Simulation summary

## Nb2SSe2 (P2_1/m)
DFT-r2SCAN results
unit cell volume: 198.6 Å³
number of atoms in the cell: 10

## As2B3Bi (P3m1)
DFT (LDA) results
unit cell volume: 91.88 Å³
number of atoms in the cell: 6

## AlI3 (P2_1/c)
MS2 results
unit cell volume (Z = 4): 750.2 Å³

## Zn4S3Se (P3m1)
PET-OMat-S+D3(BJ) (machine-learned potential) results
unit cell volume: 162.0 Å³
number of formula units Z: 1

## Ga3Y (Pm-3m)
TM results
unit cell volume: 73.72 Å³
number of atoms in the cell: 4
volume per atom: 18.43 Å³

## In3SbS3 (Cm)
DFT-r2SCAN results
unit cell volume (14 atoms): 435.9 Å³

## Ag2InLu (Fm-3m)
DFT-PBEsol results
unit cell volume (Z = 4): 314.5 Å³
volume per atom: 19.66 Å³

## rock-salt BN
DFT-r2SCAN results
unit cell volume: 42.56 Å³
number of formula units Z: 4